Simulation summary

At the r2SCAN level, mercuric molybdate in C2/c shows a mass per unit volume of 7.24 g cm⁻³, an energy relative to the most stable decomposition products of -63 meV/atom and a cohesive energy (E_coh) of 4.49 eV per atom.

According to r2SCAN, Remeika phase Co₄Yb₃Ge₁₃ has a mass per unit volume of 8.57 g cm⁻³.

According to r2SCAN, FeGaN2 in P3m1 has a mass per unit volume of 5.60 g cm⁻³, an energy relative to the most stable decomposition products of 65 meV/atom and a cohesive energy (E_coh) of 4.61 eV per atom.

According to PBEsol, Ir₃Ag₃Co₂ in Amm2 has a mass per unit volume of 15.02 g cm⁻³, a ⟨d_NN⟩ of 2.574 Å, a unit-cell parameter a of 2.683 Å, a b lattice parameter of 11.13 Å, a c of 7.542 Å and an Ir-site bond length averaged over the 11 nearest neighbours of 2.694 Å.

According to r2SCAN, Ca3FeRhO6 in R-3c has a mass per unit volume of 4.79 g cm⁻³, an energy relative to the most stable decomposition products of 15 meV/atom and a cohesive energy (E_coh) of 5.42 eV per atom.

According to a learned potential, a-Si₀.₅₉Sc₀.₂₄Ta₀.₁₂Sr₀.₀₅O₁.₆₇N₀.₁₅ has a ρ_mass of 3.448 g cm⁻³, a number density (ρ_N) of 71.127 atoms/nm³ and a mean cationic coordination number of 4.695.

At the r²SCAN+U level, OsFeMn₂O₆ in R3 shows a mass per unit volume of 6.84 g cm⁻³.

At the r²SCANh level, Co4Mn3CrS8 in P-4 shows a mass per unit volume of 3.67 g cm⁻³ and an energy relative to the most stable decomposition products of 49 meV/atom.

At the r²SCAN+U level, WSi₂O₆ in C2/c shows a mass per unit volume of 5.17 g cm⁻³ and an energy relative to the most stable decomposition products of 74 meV/atom.

At the r2SCAN level, N-phase sodium metaniobate shows a mass per unit volume of 4.55 g cm⁻³, an energy relative to the most stable decomposition products of -51 meV/atom and a cohesive energy (E_coh) of 5.95 eV per atom. As measured, NaNbO3 (perovskite type) has a density of 4.556 g/cm³ (X-ray cell volume).

According to r2SCAN, Ga₅As₃Te₃ in Pmm2 has a mass per unit volume of 5.43 g cm⁻³, an energy relative to the most stable decomposition products of 19 meV/atom and a cohesive energy (E_coh) of 3.10 eV per atom.

At the r2SCAN level, Nb6Si in C2/m shows a mass per unit volume of 7.97 g cm⁻³, an energy relative to the most stable decomposition products of 63 meV/atom, a cohesive energy (E_coh) of 6.40 eV per atom and a total DOS at the Fermi energy of 0.98 per eV per atom.

According to r2SCAN, TaHf₃CN₃ in Pmmm has a mass per unit volume of 13.86 g cm⁻³, a ⟨d_NN⟩ of 2.254 Å, a unit-cell parameter a of 3.197 Å, a b lattice parameter of 4.518 Å, a c of 6.390 Å and a Ta-site bond length averaged over the 6 nearest neighbours of 2.252 Å.

According to r2SCAN, Ga₃AuSc₃Si₂ in P6̄2m has a mass per unit volume of 6.338 g cm⁻³, a ⟨d_NN⟩ of 2.631 Å, a unit-cell parameter a of 6.671 Å, a c of 4.060 Å and an Au-site bond length averaged over the 9 nearest neighbours of 2.704 Å.

According to r²SCAN+rVV10, Ni₂CoMg₄C₅ in P1̄ has a mass per unit volume of 3.66 g cm⁻³, an energy relative to the most stable decomposition products of 172 meV/atom and a cohesive energy (E_coh) of 4.93 eV per atom.

According to r2SCAN, Ti₃TaCN in Cm has a mass per unit volume of 7.456 g cm⁻³, a ⟨d_NN⟩ of 2.091 Å, a unit-cell parameter a of 9.756 Å, a b lattice parameter of 3.043 Å, a c of 5.322 Å and a conventional unit-cell parameter β of 98.79 degrees.